monoclinic YZn₃GaBi₄ [#14] by r2SCAN+rVV10 => formation energy from the elements -0.22 eV/atom
Ga2BP3 [I-4m2] by DFT (PBEsol) => average volume per atom 17.0 Å³/atom
tetragonal NiPd₅P [#123] by DFT (r2SCAN) => formation energy from the elements -0.28 eV/atom
hexagonal Zr₂Mn₃Ni [#194] by DFT (r2SCAN) => formation energy from the elements -0.24 eV/atom